Task: estimate the r2SCAN+U+rVV10 result for WMo2Br12 (space group P-31m).
Answer: electric field gradient Vzz at W 0.58 ×10²¹ V/m², electric field gradient asymmetry η at the tungsten nucleus 0.00, electric field gradient Vzz at Mo -0.32 ×10²¹ V/m², electric field gradient asymmetry η at the molybdenum nucleus 0.00, Mo quadrupolar coupling magnitude 0.168 MHz and highest zero-field quadrupole resonance frequency of the Mo nuclei 0.050 MHz

Task: estimate the DFT-r2SCAN result for YZr2Cu4Ge4 (space group Immm).
Answer: mean atomic volume 16.3 Å^3/atom

Q: What does DFT-r2SCAN give for Li2SrThF8 (space group I-4)?
A: The mean atomic volume is 13.5 Å^3/atom.

Task: estimate the DFT-r2SCAN result for MgZr3N (space group Pmmm).
Answer: 4d-projected electron count per Zr site in the occupied bands 3.0, mean energy of the filled zirconium 4d states measured from the Fermi level -1.81 eV, 2p-projected electron count per N site in the occupied bands 4.0 and mean energy of the filled nitrogen 2p states measured from the Fermi level -5.15 eV

Q: What does DFT-r2SCAN give for NiRh4Pt3 (space group I4/mmm)?
A: The bare intraband plasma frequency ħω_p is 6.55 eV, the minimum principal-axis bare plasma energy ħω_p,min is 6.25 eV, the negative of the ratio of the real to the imaginary part of the permittivity at 633 nm is 0.95, the solar energy absorption of an opaque layer is 20 %, the luminous transmittance of a 10 nm thick film is 13 % and the width of the energy range where the principal components of Re ε differ in sign is 0.00 eV.

Task: estimate the DFT-r2SCAN result for Ti6SnSb (space group Pm-3).
Answer: net magnetic moment μ 0.78 μB/atom

Q: What does DFT-r2SCAN give for Y3MnAu5 (space group R-3)?
A: The DOS at EF with SOC is 0.55 per eV per atom.

Task: estimate the r2SCAN+rVV10 with HSE06 band edges result for a nitrogen-on-sulfur substitution in ordered Mg0.25Cd0.75S (space group P-43m).
Answer: (0/-) charge transition level above the VBM 0.82 eV and (0/-) charge transition level below the CBM 1.88 eV